[PET-OMAD-S (machine-learned potential)] A15 V3Pt [Pm-3n]: shear modulus (Hill average) = 99.62 GPa, Young's modulus (Hill average) = 259.8 GPa, elastic constant C11 = 386.1 GPa, elastic constant C12 = 138.5 GPa, elastic constant C44 = 86.09 GPa, Poisson's ratio (Hill average) = 0.304
[PET-OMAD-S (machine-learned potential)] NaCl-type scandium arsenide: shear modulus (Hill average) = 51.30 GPa, Young's modulus (Hill average) = 129.1 GPa, elastic constant C11 = 205.3 GPa, elastic constant C12 = 30.86 GPa, elastic constant C44 = 35.41 GPa, Poisson's ratio (Hill average) = 0.258
[PET-OMAD-S (machine-learned potential)] Na3LiBr4 [Pm-3m]: shear modulus (Hill average) = 13.33 GPa, Young's modulus (Hill average) = 33.26 GPa, highest zone-centre vibration of the computed cell = 167.0 cm⁻¹, Poisson's ratio (Hill average) = 0.248, longitudinal speed of sound in a polycrystal = 3.459 km/s, transverse speed of sound in a polycrystal = 2.003 km/s
[MACE-MPA-0 (machine-learned potential)] Ti2HfCN2 [P3m1]: shear modulus (Hill average) = 174.6 GPa, Young's modulus (Hill average) = 432.1 GPa, elastic constant C11 = 505.0 GPa, elastic constant C12 = 158.2 GPa, elastic constant C13 = 165.9 GPa, elastic constant C33 = 480.8 GPa